Formula, Symmetry, Functional, Remark, Result
orthorhombic Y3LuZr2P6, "Amm2, No. 38", DFT-PBEsol, doubtful: it relaxed to a cell whose proportions differ from the given one's by over 8%, cell volume V (Z = 2) 482.9 Å³; volume per atom 20.12 Å³
tetragonal Sr6AgZn, "I4/mmm, No. 139", DFT-r2SCAN, -, unit cell volume (Z = 2) 672.6 Å³